First-principles data

Compound & Symmetry & Method & Specific surface energy [J/m2] \\
\hline
Pd2GaTe(100) & P21/c, No. 14 & r2SCAN & 0.3 \\
Ta2CTe2(0001) & P3m1, No. 156 & vdW-DF-cx & 0.2 \\